| formula | space group | system | functional | remark | result |
|---|---|---|---|---|---|
| rhombohedral LiBa5Nb4O15 | R-3m | - | HSE06 | - | calculated E_gap 0.00 eV |
| rhombohedral Sr7CaCoFe7O24 | R3m | - | r2SCAN+U | - | total magnetic moment per atom 0.72 μ_B/atom |
| R-3m RbPrSe2(10-14) on I4/mmm Ca4As2O(001) | - | - | r2SCAN+rVV10 with HSE06 band edges | 4f levels left out | band offset VBM(RbPrSe2) − VBM(Ca4As2O) -0.92 eV; band offset CBM(RbPrSe2) − CBM(Ca4As2O) -0.27 eV |
| CaMg4Pd5 | P4/mmm | - | r²SCAN | - | mean interband ε″ (800–2500 nm) 27 |
| NiRu on amorphous ZrO2 | - | - | r2SCAN with HSE06 band edges | a learned potential made the glass; doubtful | hole injection barrier 3.485 eV |
| rhombohedral Ba2Mg(BO3)2 | R-3m | at T = 300 K | r²SCAN | - | median free path of the heat carriers 8.9 nm; thermal-conductivity-weighted median phonon group velocity 2.5 km s⁻¹; median heat-carrier lifetime 3.5 ps |
| tetragonal NbRuRhGe | I-4m2 | - | r²SCAN | - | K_0 243 GPa |
| orthorhombic In4PAs3 | Pmn21 | - | PBEsol | without LO-TO splitting | ω_max(Γ) 315 1/cm |
| monoclinic Sc8As4S3(110) surface | C2/m | terminated by 3 Sc (out of 4 Sc) over As2S2 | r²SCAN | - | E_vac − E_F 3.00 eV |
| monoclinic AuBi3 | P21/m | - | r2SCAN+rVV10 | - | electronic density of states N(E_F) with SO coupling 0.50 per eV per atom |
| Zr4FeCoP2 | Pm | - | r²SCAN | - | stiffness matrix element C46 8.8 GPa |
| orthorhombic Ti6BiSb | Amm2 | - | r²SCAN | - | V_zz at the Bi nucleus 7.31 ×10²¹ V/m²; electric field gradient asymmetry η at the bismuth nucleus 0.24; unsigned quadrupole coupling constant (QCC) of Bi 74.5 MHz; highest zero-field quadrupole resonance frequency of the Bi nuclei 12.4 MHz; V_zz at the Sb nucleus 3.70 ×10²¹ V/m²; electric field gradient asymmetry η at the antimony nucleus 0.27 |
| Nb3Ge2 | P4/mbm | - | r²SCAN | - | E_form -0.50 eV per atom |
| La4Ni3Pb4 | R3 | - | r²SCAN | - | electronic density of states N(E_F) with SO coupling 0.68 per eV per atom |
| Ba3SnS4 | Pmm2 | - | r²SCAN | - | lowest Γ-point phonon frequency excluding acoustic modes (imaginary reported as negative) 32.06 1/cm |
| AlF3 | Cmcm | Ho on Al's site, site 8d at 0.25 0.25 0 | r2SCAN with HSE06 band edges | - | 0–0 transition energy for electron capture starting from charge state +1 8.19 eV; d_FC (electron capture, initial charge state +1) 2.55 eV; avg. phonon energy (e⁻ capture at q = +1) 58 meV; lower bound on the Huang–Rhys factor S for electron capture in charge state +1 44.4; classical electron capture barrier for charge state +1 3.10 eV; emission peak energy for radiative electron capture in charge state +1 5.63 eV |